Computed values

Within r2SCAN+U, Cu2Ni2O5 in Pna21 is found to have a cell volume of 356.8 Å³ and a number of formula units Z of 4. YLuGa2Te6 in Cm was studied in PET-MAD-S 1.6+D3(BJ) (machine-learned potential), where its cell volume (Z = 2) equals 663.5 Å³. Within r2SCAN+rVV10, Tl$_{2}$Sb$_{4}$S in #164 is found to have a cell volume (7 atoms) of 222.0 Å³. Within DFT (LDA), NaBi$_{2}$ in #227 is found to have a cell volume of 796.0 Å³ and a number of formula units Z of 8. In$_{2}$GaAlSe$_{6}$ in #187 was studied in DFT-PBE, where its cell volume equals 257.1 Å³, its number of atoms in the cell equals 10 and its volume per atom equals 25.71 Å³. Ba$_{2}$ZnF$_{6}$ in #139 was studied in DFT-HSE06, where its cell volume (Z = 2) equals 277.4 Å³. chalcopyrite CdSnAs$_{2}$ in #122 was studied in PET-OMat-S (machine-learned potential), where its cell volume (16 atoms) equals 473.7 Å³. Within DFT-r2SCAN, VRuCuAu in Pmmm (remark: doubtful) is found to have a cell volume of 55.84 Å³ and a number of formula units Z of 1.